1. CsAm₂Cl₈ (C2/m): r²SCAN+rVV10 formation energy from the elements -2.2 eV per atom